| crystal | symmetry | functional | unit cell volume [Å³] | number of formula units Z |
|---|---|---|---|---|
| fluorite-type H$_{2}$La | Fm$\bar{3}$m | GGA-PBE | 181.5 | 4 |